DFT results

a model fitted to full electron-phonon transport (PBEsol, on bands fitted to HSE06's, with spin-orbit coupling) predicts that BN [F-43m] (carriers: holes) has a maximum p-type power factor (direction-averaged, from a model fitted to full matrix elements) of 200.0 μW/(cm K²).